First-principles data

[GGA-PBEsol] PtAu5 (P2/m, monoclinic): unit-cell volume = 101.3 Å³, number of atoms in the cell = 6, volume per atom = 16.88 Å³
[HSE] V2PdSi2 (Immm): unit-cell volume = 135.2 Å³, number of atoms in the cell = 10
[vdW-DF3-opt2] antifluorite Mg2Si: unit-cell volume = 254.5 Å³, number of formula units Z = 4
[HSEsol] RaMgI4 (I41/a, tetragonal): unit-cell volume (24 atoms) = 1028 Å³, volume per atom = 42.84 Å³
[MACE-MPA-0 (machine-learned potential)] Cd3Mg5S6Se2 (P3m1, trigonal): unit-cell volume = 405.1 Å³, number of atoms in the cell = 16
[MACE-MPA-0 (machine-learned potential)] Cd6SSeTe4 (P3m1, trigonal): unit-cell volume (12 atoms) = 407.2 Å³
[HSE] CeB6 (Pm-3m, cubic): unit-cell volume = 70.21 Å³, number of formula units Z = 1
[SevenNet-0+D3(BJ) (machine-learned potential)] Rb2TeO4 (I-42m, tetragonal): unit-cell volume (Z = 2) = 409.8 Å³
[revPBE] K2AgTaS4 (Fddd, orthorhombic): unit-cell volume (64 atoms) = 1996 Å³, volume per atom = 31.18 Å³
[HSE] Sr3Ca2Ge2N6 (C2/c, monoclinic): unit-cell volume = 852.8 Å³, number of formula units Z = 4
[PET-OMAD-S (machine-learned potential)] Ta2Mo (Fmmm, orthorhombic): unit-cell volume = 201.6 Å³, number of formula units Z = 4
[SevenNet-0 (machine-learned potential)] Y2AuPt3 (P4mm, tetragonal): unit-cell volume (6 atoms) = 119.3 Å³, volume per atom = 19.88 Å³
[GGA-PBEsol] Rh2PdPtO4 (P2/m, monoclinic): unit-cell volume (Z = 1) = 93.89 Å³, volume per atom = 11.74 Å³
[PET-MAD-S 1.6 (machine-learned potential)] GaAl2N3 (Pm, monoclinic): unit-cell volume (12 atoms) = 129.0 Å³
[r2SCAN+rVV10] GeV2S5 (P-4m2): unit-cell volume (Z = 8) = 1183 Å³
[r²SCAN] Ba2LiCuAs2 (Amm2): unit-cell volume = 731.4 Å³, number of atoms in the cell = 24